DFT results

crystal; symmetry; method; hole complexity factor (G0W0); minimum directional hole effective mass (G₀W₀) [m_e]; maximum directional hole effective mass (G₀W₀) [m_e]; assured hole complexity factor (G0W0); assured G0W0 hole DOS effective mass [m_e]
InNaS₂; R3̄m, No. 166; G₀W₀@r²SCAN; 13.1; 0.64; 4.80; 13.1; 4.97
2H-SiC; P63mc; G₀W₀@r²SCAN; 1.7; 1.13; 1.32; 1.7; 1.69